{"compound": "Sm-type dysprosium", "method": "r2SCAN", "cell volume V (hexagonal axes) [Å³]": 287.6, "number of atoms in the cell": 9}